Computed values

According to r²SCAN, NaIrSi (P4/nmm) has a unit-cell volume (Z = 2) of 113.9 Å³.
At the MACE-MPA-0 (machine-learned potential) level, Fe9Ge (C2/m) shows a unit-cell volume of 239.6 Å³ and a number of formula units Z of 2.
At the r²SCAN level, NaV3O6(SO4)2 (R32, rhombohedral) shows a unit-cell volume (hexagonal axes) of 735.6 Å³ and a number of atoms in the cell of 60.
At the r²SCAN+D3(BJ) level, Hg3BiSbS2Cl8 (Cm, monoclinic) shows a unit-cell volume of 798.4 Å³, a number of atoms in the cell of 30 and a volume per atom of 26.61 Å³.
According to PET-MAD-S 1.6 (machine-learned potential), In2PAs (P-4m2) has a unit-cell volume of 108.2 Å³ and a number of formula units Z of 1.
According to GGA-PBE, K2PbSnI6 (P4/mmm, tetragonal) has a unit-cell volume of 505.8 Å³ and a number of formula units Z of 1.
At the r²SCANh level, rubidium tetraperoxoniobate (I-42m, tetragonal) shows a unit-cell volume of 400.3 Å³ and a number of formula units Z of 2.
According to r²SCAN, Ba2Ca3Cu4HgO10 (P4/mmm) has a unit-cell volume of 283.8 Å³ and a number of formula units Z of 1.
According to GAM, ordered LuAs0.5Sb0.5 (R-3m, rhombohedral) has a unit-cell volume (hexagonal axes) of 319.6 Å³, a number of atoms in the cell of 12 and a volume per atom of 26.63 Å³.
According to GGA-PBEsol, InSb-IV (Cmcm) has a unit-cell volume of 648.2 Å³ and a number of formula units Z of 12.
At the HSE level, K2Na2GeO4 (C2/m, monoclinic) shows a unit-cell volume of 261.6 Å³, a number of atoms in the cell of 18 and a volume per atom of 14.53 Å³.
At the PET-OMAD-S (machine-learned potential) level, GaAlS3 (R32, rhombohedral) shows a unit-cell volume (hexagonal axes) of 526.3 Å³, a number of formula units Z of 6 and a volume per atom of 17.54 Å³.
According to DFT-LDA, B2 RuNb has a unit-cell volume (2 atoms) of 30.39 Å³ and a volume per atom of 15.20 Å³.
According to DFT-LDA, Na2InH5 (P4/mmm, tetragonal) has a unit-cell volume of 109.8 Å³, a number of atoms in the cell of 8 and a volume per atom of 13.72 Å³.
According to r²SCAN, CaAg3 (Pmmn, orthorhombic) has a unit-cell volume (Z = 2) of 165.2 Å³ and a volume per atom of 20.65 Å³.
At the PET-OMAD-S (machine-learned potential) level, germanium antimonide (Fm-3m, cubic) shows a unit-cell volume (Z = 4) of 188.1 Å³.
According to GGA-PBEsol, BaCd2P2 (P-3m1, trigonal) has a unit-cell volume (5 atoms) of 123.8 Å³.
According to r²SCAN+D3(BJ), C6H14N4O4Te2 (P-1, triclinic) has a unit-cell volume (Z = 1) of 349.5 Å³ and a volume per atom of 11.65 Å³.
According to r²SCAN+rVV10, IrSI (Pmmn, orthorhombic) has a unit-cell volume of 149.2 Å³ and a number of formula units Z of 2.
At the DFT-LDA level, MgCd2Hg2Te5 (R3m, rhombohedral) shows a unit-cell volume (hexagonal axes) of 1008 Å³, a number of formula units Z of 3 and a volume per atom of 33.61 Å³.
According to GGA-PBEsol, V6Pd2CuAu (Amm2) (remark: doubtful: it relaxed to a cell whose proportions differ from the given one's by over 8%) has a unit-cell volume of 271.0 Å³, a number of formula units Z of 2 and a volume per atom of 13.55 Å³.
According to r²SCAN, K3Cd2OsO6 (C2/m, monoclinic) has a unit-cell volume (Z = 2) of 346.8 Å³.
At the EAM (force field) level, Fe6PtNi (P4/mmm) (remark: doubtful: it relaxed to a cell whose proportions differ from the given one's by over 8%) shows a unit-cell volume of 92.24 Å³, a number of formula units Z of 1 and a volume per atom of 11.53 Å³.
At the GAM level, Sr2As (I4/mmm) shows a unit-cell volume (Z = 4) of 422.3 Å³ and a volume per atom of 35.19 Å³.
According to PET-MAD-S 1.6 (machine-learned potential), CaAgGa3 (I-4m2, tetragonal) has a unit-cell volume (10 atoms) of 198.2 Å³.
At the r²SCAN level, Ca4Pt2Ag (R-3m) shows a unit-cell volume (hexagonal axes, 21 atoms) of 519.5 Å³.
According to r²SCAN, zinc metaborate (P2_1/c, monoclinic) has a unit-cell volume of 236.3 Å³, a number of atoms in the cell of 28 and a volume per atom of 8.440 Å³.
According to GGA-PBE, hexagonal Ge2Sb2Te5 (P-3m1) has a unit-cell volume (9 atoms) of 280.7 Å³.
According to GGA-PBE, TaVN2 (P-6m2) has a unit-cell volume of 39.36 Å³ and a number of atoms in the cell of 4.
According to r²SCAN+U, Mg3NiO4 (P4/m, tetragonal) has a unit-cell volume (Z = 4) of 445.4 Å³ and a volume per atom of 13.92 Å³.
At the optB86b-vdW level, LiCu2Zn (P4/mmm, tetragonal) shows a unit-cell volume of 49.68 Å³ and a number of atoms in the cell of 4.
At the HSE level, RbLaS2 (P63/mmc) shows a unit-cell volume (Z = 2) of 246.0 Å³ and a volume per atom of 30.76 Å³.